{"compound": "CaAgAl", "space_group": "Pnma", "method": "r2SCAN", "B_0 [GPa]": 58}
{"compound": "cubic Fe3Ni", "space_group": "No. 225", "method": "r2SCAN", "B_0 [GPa]": 187}
{"compound": "UPdCu4", "space_group": "F-43m", "method": "MACE-MPA-0 (machine-learned potential)", "B_0 [GPa]": 126}
{"compound": "trigonal Ba2SCl2", "space_group": "No. 164", "method": "LDA", "B_0 [GPa]": 42}